Formula & Space group & Theory & Unit cell volume [Å³] & Number of atoms in the cell & Volume per atom [Å³] \\
\hline
ScHf3C2Te2 & #187 & r2SCAN & 282.6 & 16 & 17.67 \\